Computed values

- Hf₇SnO₁₆ [P1]: DFT (r2SCAN) cell volume 555.4 Å³, number of formula units Z 2